Calculated properties

compound & space group & theory & Y 4d PDOS per atom integrated over occupied states & Te 5s PDOS per atom integrated over occupied states & normalized first moment of the occupied Te 5s projected density of states about the VBM [eV] & Te 5p PDOS per atom integrated over occupied states & normalized first moment of the occupied Te 5p projected density of states about the VBM [eV] \\
\hline
Y2Te3 & C2/c & r2SCAN+rVV10 & 1.9 & 1.7 & -10.49 & 4.6 & -2.05 \\